- Sn3In in I-42d: r2SCAN+rVV10 total magnetic moment 0.00 μB/formula unit